Simulation summary

Task: estimate the HSE result for Ni1 O2 Sn1 (P63/mmc) (remark: not the ground state).
Answer: electronic density of states near the Fermi level (within about 0.2 eV) 0.041 states/eV per atom, DOS spin polarization near EF 70.57 %, Hill shear modulus 71.51 GPa, VRH-averaged elastic modulus E 184.6 GPa, elastic constant C11 209.5 GPa and elastic constant C12 85.69 GPa

Task: estimate the GGA-PBEsol result for gallium antimonate (C2/m) (keeping the ScSbO4 lattice) (remark: without LO-TO splitting).
Answer: highest Γ-point phonon frequency 778 cm-1

Task: estimate the r²SCAN+SOC result for n-type carriers in Ba2 Bi1 In1 S5 (Cmc21).
Answer: Seebeck coefficient S at T = 900 K and doping concentration 1e+18 cm⁻³ -675 μV K⁻¹, Seebeck coefficient S at T = 900 K and doping concentration 1e+19 cm⁻³ -476 μV K⁻¹, Seebeck coefficient S at T = 900 K and doping concentration 1e+20 cm⁻³ -278 μV K⁻¹ and Seebeck coefficient S at T = 900 K and doping concentration 1e+21 cm⁻³ -87 μV K⁻¹

Task: estimate the r²SCAN result for the (111) surface of Pd2AuBi (Fm-3m) (ending in Pd over Au).
Answer: work function Φ 4.68 eV